First-principles data

Tl4SeS2 (Cmcm)
functional: r2SCAN+rVV10
ΔE_hull: 19 meV per atom
cohesive energy per atom: 2.97 eV/atom
N(EF): 0.02 per eV per atom
bare electronic specific heat coefficient γ: 0.35 mJ/(mol K²)
crystallographic density Dx: 7.77 g/cc
SOC-corrected formation energy: -0.303 eV/atom

Ba3Mg7Ge4 (C2/m)
functional: r2SCAN
ΔE_hull: 74 meV per atom
cohesive energy per atom: 2.82 eV/atom
N(EF): 0.32 per eV per atom
bare electronic specific heat coefficient γ: 10.6 mJ/(mol K²)
crystallographic density Dx: 3.96 g/cc

Ba3CoTc2O9 (C2/m)
functional: r2SCAN+U
ΔE_hull: 1 meV per atom
N(EF): 0.16 per eV per atom
bare electronic specific heat coefficient γ: 5.7 mJ/(mol K²)
crystallographic density Dx: 6.83 g/cc

mu-W6Fe7
functional: r2SCAN
ΔE_hull: 129 meV per atom
cohesive energy per atom: 6.06 eV/atom
N(EF): 0.90 per eV per atom
bare electronic specific heat coefficient γ: 27.6 mJ/(mol K²)
crystallographic density Dx: 14.41 g/cc
SOC-corrected formation energy: 0.133 eV/atom